Simulation summary

| Formula | Symmetry | System | Theory | Remark | Result |
|---|---|---|---|---|---|
| hexagonal Rb2PdF6 | P63mc | - | r²SCAN | - | mean Bader charge (Rb) 0.93 e; mean Bader charge (Pd) 1.86 e; mean Bader charge (F) -0.62 e |
| monoclinic Ca3Ga2N4 | C2/c | gallium on the calcium site, Wyck. 4e, frac. coords [0, 0.1, 0.25] | r2SCAN with HSE06 band edges | - | transition level above valence band (+1/0) 2.07 eV; transition level below conduction band (+1/0) 1.11 eV; transition level above valence band (0/-1) 2.15 eV; transition level below conduction band (0/-1) 1.03 eV |
| AgBiCr2O8 | I-4 | interstitial Cr | r2SCAN with HSE06 band edges | further charges may be stable; By its imaginary polar vibration the perfect crystal would distort at 0 K, and these numbers are for the undistorted form | transition level below conduction band (+6/+5) 2.47 eV; transition level above valence band (+5/+2) 1.37 eV; transition level below conduction band (+5/+2) 1.17 eV; transition level above valence band (+2/+1) 1.73 eV |
| orthorhombic Mn2WSi | Ama2 | - | PBEsol | - | mean distance from W to its 14 nearest neighbours 2.669 Å |
| K3Bi3NpSe8 | R-3m | - | r2SCAN+rVV10 | - | distance to the next valence band of its spin 0.17 eV |
| cubic HfTiMnIr | F-43m | - | r²SCAN | - | unscreened plasma energy of free electrons 2.64 eV; lowest plasmon 14.74 eV; sunlight absorbed by an opaque piece 43 %; daylight through a 10 nm film 12 %; mean interband ε2 from 800 to 2500 nm 22 |
| amorphous HfSiON (20 at.% Hf, 18.5 at.% Si, 30.8 at.% O and 30.8 at.% N) | - | - | r2SCAN+rVV10 | a learned potential made the glass | density 6.89 g/cm³ |
| P6/mmm ZrB2(11-20)/Fm-3m Cu(111) junction, lattice match 4 | - | - | r2SCAN+rVV10 | - | work of separation 3.68 J/m²; shortest distance across 2.09 Å; contact potential -0.829 eV |
| Aurivillius-phase Bi2W2O9 | Pbcn | tungsten on the bismuth site | r2SCAN with HSE06 band edges | further charges may be stable | zero phonon line (hole capture at charge +2) 2.66 eV; relaxation energy (hole capture at charge +2) 0.73 eV; mean phonon energy (hole capture at charge +2) 73 meV; classical barrier to nonradiative capture (hole capture at charge +2) 1.27 eV; emission peak if radiative (hole capture at charge +2) 1.93 eV; emission width at 300 K (hole capture at charge +2) 0.58 eV |
| F-43m InP(110) on a F-43m InAs(110) substrate | - | - | r2SCAN+rVV10 with dielectric-dependent hybrid r2SCAN band edges | - | valence offset (film less substrate) -0.48 eV |
| I-42d MgGeAs2(001) on an I-42d ZnSnAs2(100) substrate | - | - | HSE06 | not checked against measurements | valence offset (film less substrate) -0.24 eV; conduction offset (film less substrate) 0.63 eV |
| tetragonal BaSn2 | I41/amd | - | r²SCAN | - | mean interband ε2 from 800 to 2500 nm 29 |